Calculated properties

C₁₄H₁₂F₄Br₂N₂ (P2₁/c, monoclinic) by PET-MAD-S 1.6+D3(BJ) (machine-learned potential) -> unit cell volume 742.9 Å³, number of atoms in the cell 68
PtB (C2/m) by OFR2 -> volume of the conventional unit cell 92.74 Å³, number of formula units Z 4, volume per atom 11.59 Å³
C₆Nb₉Sn₄ (R3̄m, rhombohedral) by DFT-PBEsol -> volume of the conventional unit cell (hexagonal axes, Z = 3) 822.5 Å³
BiS₃Sb₃Te₃ (Pm, monoclinic) by HSE06+D3 -> unit-cell volume (10 atoms) 302.5 Å³, volume per atom 30.25 Å³
ordered BeCl₁.₅I₀.₅ (Cm, monoclinic) by r²SCAN+D3(BJ) -> cell volume (12 atoms) 313.0 Å³
AsIn₂N (I4̄2d, tetragonal) by r²SCAN+rVV10 -> volume of the conventional unit cell (16 atoms) 333.3 Å³
Lu₂NO (R3̄m, rhombohedral) by DFT-r2SCAN -> conventional cell volume (hexagonal axes) 156.7 Å³, number of formula units Z 3
La₈O₄SSe₇ (P1, triclinic) by MACE-MPA-0 (machine-learned potential) -> cell volume V (20 atoms) 488.0 Å³, volume per atom 24.40 Å³